Al2VO5 (aluminum vanadium oxide) (Cmcm) / r2SCAN+U and HSE06 / highest infrared-active longitudinal optical mode frequency 944 cm-1
MgSiO3 orthopyroxene / r²SCAN / highest infrared-active longitudinal optical mode frequency 1152 cm-1
Cs2CuBr4 (Pnma) / r2SCAN+rVV10 and HSE06 / highest infrared-active longitudinal optical mode frequency 251 cm-1
MgIn2Te4 (magnesium indium telluride) (P-42m) / r2SCAN and r2SCAN+rVV10 / highest infrared-active longitudinal optical mode frequency 275 cm-1
SrMn3(P2O7)2 (P2_1/c) / r2SCAN+U and HSE06 / highest infrared-active longitudinal optical mode frequency 1230 cm-1
Gd3GaO6 (gadolinium gallium oxide) (Cmc2_1) / r2SCAN and HSE06 / highest infrared-active longitudinal optical mode frequency 679 cm-1
GdCuOSe (P4/nmm) / r2SCAN and HSE06 / highest infrared-active longitudinal optical mode frequency 567 cm-1
TiVO3 (R3c) / r2SCAN+U and HSE06 / highest infrared-active longitudinal optical mode frequency 677 cm-1